{"formula": "Li₃Zn₂Be₂Al₃S₁₀", "sg": "I4̄2d, No. 122", "xc": "DFT (r2SCAN)", "ρ [g/cm^3]": 2.58, "energy above the lowest-energy combination of other phases [meV/atom]": 24, "atomisation energy per atom [eV/atom]": 4.07}
{"formula": "Nb-V-Fe compound NbV₅Fe₂", "sg": "I4/mmm, No. 139", "xc": "DFT (PBEsol)", "ρ [g/cm^3]": 7.573, "avg. NN distance r_NN [angstrom]": 2.538, "lattice constant a [angstrom]": 5.862, "cell parameter along the c axis [angstrom]": 5.862, "mean interatomic distance between niobium and its 8 nearest neighbouring atoms [angstrom]": 2.538, "mean interatomic distance between vanadium and its 8 nearest neighbouring atoms [angstrom]": 2.538}
{"formula": "mercury beryllium sulfide HgBeS₂", "sg": "Pna2₁, No. 33", "xc": "DFT (r2SCAN)", "remark": "signs depend on the cell's orientation", "second-order NLO tensor element d33 [pm/V]": -38.4, "second-order NLO tensor element d32 [pm/V]": 18.0, "second-order NLO tensor element d31 [pm/V]": 8.96}
{"formula": "Ba3SrPa2N6", "sg": "C2/m", "xc": "DFT (r2SCAN)", "hull distance [meV/atom]": 13, "atomisation energy per atom [eV/atom]": 5.45, "ρ [g/cm^3]": 7.63, "SOC-corrected formation energy [eV/atom]": -1.346}
{"formula": "W-Cr compound W₄Cr₅", "sg": "I4/mmm, No. 139", "xc": "DFT (r2SCAN)", "mean Bader charge on tungsten atoms [e]": -0.31, "mean Bader charge on chromium atoms [e]": 0.25}
{"formula": "LiTlY2Cl8", "sg": "P2/m", "xc": "r²SCAN+rVV10", "number of 6s electrons per thallium atom in filled states": 2.0, "centroid of the occupied Tl 6s PDOS (E_VBM = 0) [eV]": -2.88, "number of 6p electrons per thallium atom in filled states": 0.8, "number of 4d electrons per yttrium atom in filled states": 1.5, "number of 3p electrons per chlorine atom in filled states": 5.5, "centroid of the occupied Cl 3p PDOS (E_VBM = 0) [eV]": -2.59}
{"formula": "calcium manganese hafnium selenide CaMnHf₂Se₆", "sg": "P1̄, No. 2", "xc": "DFT (r2SCAN)", "ρ [g/cm^3]": 5.80, "energy above the lowest-energy combination of other phases [meV/atom]": 129, "atomisation energy per atom [eV/atom]": 4.78}
{"formula": "Ba-Zn-Sn compound BaZnSn", "sg": "P6₃/mmc, No. 194", "xc": "r²SCAN + SOC", "remark": "The undoped crystal's own electrons and holes change the coefficient by 10 μV/K or more up to 10²⁰ per cm³ at 300 K, up to 10²⁰ at 600 K and up to 10²¹ at 900 K, and the second set's often at heavier doping and lower temperature too. Those values, of which some even have their sign reversed, hang on the overlap, and on giving electrons and holes the same relaxation time. r2SCAN can close a real gap", "thermopower of the undoped material at 300 K assuming DOS-proportional scattering [μV K⁻¹]": 16, "thermopower of the undoped material at 600 K assuming DOS-proportional scattering [μV K⁻¹]": 32, "thermopower of the undoped material at 900 K assuming DOS-proportional scattering [μV K⁻¹]": 36}
{"formula": "Ba3CaMg2", "sg": "P4/mmm", "xc": "vdW-DF-C09", "density of states N(E) averaged over approximately E_F ± 0.4 eV [states/eV per atom]": 1.025}
{"formula": "Er-Pd-Sn compound ErPdSn", "sg": "Pnma, No. 62", "xc": "DFT (r2SCAN)", "mean Bader charge on erbium atoms [e]": 1.63, "mean Bader charge on palladium atoms [e]": -1.22, "mean Bader charge on tin atoms [e]": -0.41}
{"formula": "europium cobalt arsenide EuCo₂As₂", "sg": "I4/mmm, No. 139", "case": "(101) slab, terminated by As over Co", "xc": "DFT (r2SCAN)", "Co magnetic moment (topmost sites, within atomic spheres) [Bohr magnetons]": 1.24, "Eu magnetic moment (topmost sites, within atomic spheres) [Bohr magnetons]": 6.77}
{"formula": "rubidium calcium cerium sulfide Rb₃CaCe₃S₈", "sg": "R3̄m, No. 166", "xc": "r²SCAN+rVV10", "NN Ce–S separation [angstrom]": 2.75, "NN Ca–S separation [angstrom]": 2.84, "NN Rb–S separation [angstrom]": 3.32}
{"formula": "Cu₂PdSiSe₄", "sg": "I4̄2m, No. 121", "xc": "DFT (r2SCAN)", "remark": "metallic, and in good metals electrons carry most of the heat", "K/G": 4.17, "v_l [km/s]": 4.16, "transverse acoustic velocity [km/s]": 1.77, "mean sound speed [km/s]": 2.01, "characteristic Debye temperature Θ [K]": 216, "minimum lattice thermal conductivity κ_min [W/mK]": 0.56}
{"formula": "Co-Al compound Co₂Al₅", "sg": "P6₃/mmc, No. 194", "xc": "DFT (r2SCAN)", "remark": "without LO-TO splitting", "highest-frequency Γ mode without LO–TO splitting [cm^-1]": 469}
{"formula": "Zr-Zn compound ZrZn₃", "sg": "Pm3̄m, No. 221", "case": "W_Zr center, 1-in-8 replacement", "xc": "TM", "density of states N(E) averaged over approximately E_F ± 0.4 eV [states/eV per atom]": 0.573}
{"formula": "Al7BN8", "sg": "Cm", "case": "interstitial Al", "xc": "r²SCAN with HSE06 band edges", "0–0 transition energy for electron capture starting from charge state +3 [eV]": 2.99, "relaxation energy for electron capture in charge state +3 [eV]": 1.25, "mean energy of the phonons coupled to electron capture by a center of charge +3 [meV]": 79, "lower bound on the Huang–Rhys factor S for electron capture in charge state +3": 15.8, "classical NMP barrier (e⁻ capture, initial charge state +3) [eV]": 0.61, "E_em (radiative e⁻ capture, initial charge +3) [eV]": 1.74}
{"formula": "ordered Al₀.₅Ga₀.₅N", "sg": "R3m, No. 160", "case": "-1.6% biaxial strain parallel to (0001)", "xc": "M06-HF", "calculated E_g (direct) [eV]": 10.67}
{"formula": "barium zirconium tungsten oxide Ba₂₄Zr₅WO₃₆", "sg": "P3̄, No. 147", "xc": "HSEsol", "remark": "the magnetic order is undecided", "maximum local moment m_max [Bohr magnetons]": 0.78, "magnetization [T]": 0.02}
{"formula": "ordered MgBr₀.₅I₁.₅", "sg": "Pm, No. 6", "case": "2D sheet, 2-layer", "xc": "r²SCAN+D3(BJ)", "cleaving energy [J/m2]": 0.19}
{"formula": "face-centered cubic protactinium metal", "xc": "DFT (r2SCAN)", "small-sphere absorption in water over the 400–700 nm range [μm²/μm³]": 8.0, "small-sphere absorption in water over the 700–1350 nm range [μm²/μm³]": 2.3}
{"formula": "tripotassium tetracyanocuprate", "sg": "R3c, No. 161", "xc": "DFT (r2SCAN)", "calculated minimum direct band gap [eV]": 4.40}
{"formula": "gallium(III) arsenide", "case": "As_Ga-S_As associate", "xc": "DFT (r2SCAN)", "remark": "at or just beyond a band edge in HSE06", "(-/+) charge transition level above the VBM [eV]": 1.17}
{"formula": "SrTeO4", "sg": "Pbcn", "case": "Y on Sr's site, in the growth that favours it most", "xc": "r²SCAN with HSE06 band edges", "midgap formation energy [eV]": 0.12}
{"formula": "niobium vanadium sulfide Nb₄VS₈", "sg": "P6₃/mmc, No. 194", "case": "(0001) slab, terminated by a half layer of V over 4 S", "xc": "DFT (r2SCAN)", "WF [eV]": 4.30}
{"formula": "barium calcium lanthanum antimonide Ba₂CaLaSb₂", "sg": "P4̄m2, No. 115", "case": "with the lattice vectors of Ba₂CaScSb₂", "xc": "hybrid DFT (HSE06)", "calculated VBM–CBM gap [eV]": 0.00}
{"formula": "FePd3Cu", "sg": "Cmcm", "xc": "DFT (PBEsol)", "density of states N(E) averaged over approximately E_F ± 0.2 eV [states/eV per atom]": 0.553, "DOS spin polarization near E_F [%]": -43.46, "Voigt–Reuss–Hill shear modulus [GPa]": 72.23, "polycrystalline Young's modulus (Hill) [GPa]": 192.7, "largest atomic spin magnetic moment [Bohr magnetons]": 3.237, "Poisson's ratio (Hill)": 0.334}
{"formula": "copper zinc silicon selenide", "sg": "I4̄2m, No. 121", "case": "electron transport", "xc": "HSE06 + SOC", "peak τ-scaled power factor σS²/τ at 300 K under the constraint abs(S) ≥ 100 μV K⁻¹ [×10¹⁰ W/(m K² s)]": 1.5, "peak τ-scaled power factor σS²/τ at 600 K under the constraint abs(S) ≥ 100 μV K⁻¹ [×10¹⁰ W/(m K² s)]": 4.9, "peak τ-scaled power factor σS²/τ at 900 K under the constraint abs(S) ≥ 100 μV K⁻¹ [×10¹⁰ W/(m K² s)]": 26}
{"formula": "La-Pt-Ga compound LaPt₂Ga₃", "sg": "Cmcm, No. 63", "xc": "DFT (r2SCAN)", "Fermi-level DOS including spin-orbit effects [per eV per atom]": 0.35}
{"formula": "barium strontium bismuth oxide BaSrBiO₄", "sg": "I4mm, No. 107", "xc": "DFT (r2SCAN)", "number of 5p electrons per barium atom in filled states": 5.9, "mean energy of the filled barium 5p states measured from the Fermi level [eV]": -12.76, "number of 6s electrons per bismuth atom in filled states": 1.3, "mean energy of the filled bismuth 6s states measured from the Fermi level [eV]": -9.18, "number of 6p electrons per bismuth atom in filled states": 1.2, "mean energy of the filled bismuth 6p states measured from the Fermi level [eV]": -5.41}
{"formula": "AgAlSnS4", "sg": "Imma", "xc": "DFT (r2SCAN)", "electron DOS mass m_de [m0]": 0.24, "N_c at 300 K [cm⁻³]": 2.9e+18, "splitting between the lowest and second-lowest conduction bands [eV]": 0.30, "m_h* [m0]": 0.81, "effective hole mass for density of states calculations [m0]": 4.9, "valence band effective density of states N_v at 300 K [cm⁻³]": 2.8e+20}
{"formula": "barium vanadium oxide Ba₂V₃O₉", "sg": "P2₁, No. 4", "case": "uniaxial strain ε = +2.25% along [001]", "xc": "hybrid DFT (HSE06)", "net magnetic moment μ [μB per atom]": 0.07}
{"formula": "HfZrAg2Cu2Al2", "sg": "P-4m2", "xc": "DFT (PBEsol)", "lowest q = 0 optical phonon frequency ν_opt (minus sign if imaginary) [cm^-1]": 41.90, "basal-plane resistivity due to electron-phonon scattering at 300 K [μΩ-cm]": 24.00, "c-axis ρ_e-ph at 300 K [μΩ-cm]": 25.05, "electron-phonon coupling parameter": 0.483, "300 K electron mean free path [nm]": 5.450}